First-principles data

DFT (r2SCAN) run on Zn12Mg4SeS15 (space group R3m) finished: density ρ = 3.65 g/cm3, energy above the convex hull of competing phases = 21 meV atom⁻¹, cohesive energy (E_coh) = 3.34 eV atom⁻¹
a learned potential run on glassy silicon aluminum magnesium oxide (Si0.38Al0.32Mg0.3O1.54) finished: density ρ = 2.636 g/cm3, atom density = 78.69 atoms/nm³, mean cationic coordination number = 4.319
r²SCAN+rVV10 run on CaGeTe2 (space group R-3m) finished: density ρ = 5.19 g/cm3, energy above the convex hull of competing phases = 101 meV atom⁻¹, cohesive energy (E_coh) = 3.72 eV atom⁻¹
DFT (PBEsol) run on TiRu2CN2 (space group Cm) finished: density ρ = 7.839 g/cm3, mean nearest-neighbor separation = 1.954 Å, lattice parameter along the a axis = 5.831 Å, cell length b = 2.859 Å, c lattice constant = 7.555 Å, lattice parameter β (conventional cell) = 102.7 degrees
DFT (r2SCAN) run on Sr2CoB2O6 (space group C2/m) finished: density ρ = 4.67 g/cm3, cohesive energy (E_coh) = 6.11 eV atom⁻¹
DFT (PBEsol) run on CuCo2La6Ba3 (space group P-31m) finished: density ρ = 5.582 g/cm3, mean nearest-neighbor separation = 3.086 Å, lattice parameter along the a axis = 7.142 Å, c lattice constant = 9.608 Å, average bond length from Co to its 6 closest atoms = 2.732 Å, average bond length from Cu to its 6 closest atoms = 2.906 Å
r²SCAN+rVV10 run on ZnHg2S3 (space group Cmc21) finished: density ρ = 6.70 g/cm3, energy above the convex hull of competing phases = 32 meV atom⁻¹, cohesive energy (E_coh) = 2.52 eV atom⁻¹
DFT (r2SCAN) run on GaBN2 (space group P21) finished: density ρ = 4.58 g/cm3, energy above the convex hull of competing phases = 62 meV atom⁻¹, cohesive energy (E_coh) = 5.61 eV atom⁻¹
r²SCAN+rVV10 run on Cd2SbAs2Cl (space group C2/c) finished: density ρ = 5.37 g/cm3, energy above the convex hull of competing phases = 22 meV atom⁻¹, cohesive energy (E_coh) = 2.57 eV atom⁻¹
r²SCAN+rVV10 run on Tl5Te3 (space group I4/mcm) finished: density ρ = 9.19 g/cm3, energy above the convex hull of competing phases = -12 meV atom⁻¹, cohesive energy (E_coh) = 2.75 eV atom⁻¹, DOS at the Fermi level = 0.31 per eV per atom [experiment: density = 9.29 g/cm³ (Cr5B3 type, X-ray density, X-ray diffraction)]
DFT (r2SCAN) run on Al8Ni7Mg15O15 (space group P4/mmm) finished: density ρ = 4.43 g/cm3, energy above the convex hull of competing phases = 44 meV atom⁻¹, cohesive energy (E_coh) = 5.04 eV atom⁻¹, DOS at the Fermi level = 0.11 per eV per atom
DFT (r2SCAN) run on SnGe4S6 (space group F-43m) finished: density ρ = 2.97 g/cm3, cohesive energy (E_coh) = 3.61 eV atom⁻¹